compound & space group & case & theory & result \\
\hline
monoclinic Ca(SCN)$_2$ & C2/c & point defect Va$_{\mathrm{Ca}}$, in equilibrium with the phases into which the crystal would decompose & r²SCAN with HSE06 band edges & defect formation energy at the valence band maximum (q = 0) 3.61 eV; defect formation energy at the valence band maximum (q = -1) 3.85 eV; defect formation energy at the valence band maximum (q = -2) 5.58 eV \\
stannite-type Cu$_2$CdSnTe$_4$ & - & point defect In$_{\mathrm{Cd}}$, in the growth that favours it most & r²SCAN+rVV10 with HSE06 band edges & defect formation energy at the valence band maximum (q = +1) -0.04 eV; defect formation energy at the valence band maximum (q = 0) 0.65 eV \\
tetragonal Ba$_4$SrO$_5$ & I4/m & point defect N$_{\mathrm{O}}$, site 2b at 0 0 0.5, in the growth that favours it most & r²SCAN with HSE06 band edges & defect formation energy at the valence band maximum (q = 0) 1.14 eV; defect formation energy at the valence band maximum (q = -1) 3.40 eV \\
trigonal KInBr$_3$ & P$\bar{3}$ & point defect Te$_{\mathrm{Br}}$, site 6g at 0.09 0.39 0.12, in the growth that favours it most & r²SCAN+rVV10 with HSE06 band edges & defect formation energy at the valence band maximum (q = +1) -0.18 eV; defect formation energy at the valence band maximum (q = 0) 1.06 eV; defect formation energy at the valence band maximum (q = -1) 3.06 eV \\